Sc3C2 (P-3m1) was studied in AM05, where its bulk resistivity × MFP, c direction equals 806.1 10⁻¹⁶ Ω m².

MoPt3Cu2 (P4/mmm) was studied in r²SCAN, where its bulk resistivity × MFP, c direction equals 14.62 10⁻¹⁶ Ω m².

Within PBEsol, TaRu5 (P-62m) is found to have a bulk resistivity × MFP, c direction of 6.202 10⁻¹⁶ Ω m².

ε-TiO was studied in PBEsol, where its bulk resistivity × MFP, c direction equals 49.48 10⁻¹⁶ Ω m².

LaZnSn2Si (I4mm) (using the LaZnAl2Si cell parameters) was studied in PBEsol, where its bulk resistivity × MFP, c direction equals 16.62 10⁻¹⁶ Ω m².

Within PBEsol, ScHf3Nb2 (P-62m) (using the ScHf3Zr2 cell parameters) is found to have a bulk resistivity × MFP, c direction of 16.97 10⁻¹⁶ Ω m².

Within PBEsol, BaPt2Ga2 (I4/mmm) is found to have a bulk resistivity × MFP, c direction of 21.97 10⁻¹⁶ Ω m².